Simulation summary

With HSE06 + SOC, we obtain for conduction electrons in PbTe2 in Pa-3 a S (600 K, doping 1e+18 cm⁻³) of 16 μV/K, a S (600 K, doping 1e+19 cm⁻³) of -140 μV/K, a S (600 K, doping 1e+20 cm⁻³) of -223 μV/K and a S (600 K, doping 1e+21 cm⁻³) of -116 μV/K.